{"compound": "IrPdZnSn", "space_group": "I-4m2", "method": "r2SCAN meta-GGA", "Ir 5d PDOS at EF (states/eV/Ir atom)": 0.41, "Pd 4d PDOS at EF (states/eV/Pd atom)": 0.22, "Zn 3d PDOS at EF (states/eV/Zn atom)": 0.008, "Sn 5s PDOS at EF (states/eV/Sn atom)": 0.054, "Sn 5p PDOS at EF (states/eV/Sn atom)": 0.30}
{"compound": "HfV5Mo6", "space_group": "Immm, no. 71", "method": "r2SCAN meta-GGA", "Hf 5d PDOS at EF (states/eV/Hf atom)": 0.65, "V 3d PDOS at EF (states/eV/V atom)": 0.73, "Mo 4d PDOS at EF (states/eV/Mo atom)": 0.67}
{"compound": "WMo2Ru5", "space_group": "Fmm2, no. 42", "method": "r2SCAN meta-GGA", "W 5d PDOS at EF (states/eV/W atom)": 0.52, "Mo 4d PDOS at EF (states/eV/Mo atom)": 0.62, "Ru 4d PDOS at EF (states/eV/Ru atom)": 0.65}
{"compound": "Ti2Pt2Au", "space_group": "P4/mbm", "method": "r2SCAN meta-GGA", "Ti 3d PDOS at EF (states/eV/Ti atom)": 1.23, "Pt 5d PDOS at EF (states/eV/Pt atom)": 0.24, "Au 5d PDOS at EF (states/eV/Au atom)": 0.13}